DFT results

Compound; Space group; Method; Net magnetic moment [μB/formula unit]
ZnBeCr4S8; No. 216; r²SCAN; 0.00
Si19Te8; No. 161; r²SCAN; 0.00
TiCo7; No. 225; r²SCAN; 10.54
Ca3LaGaSb4; No. 14; r²SCAN+rVV10; 0.00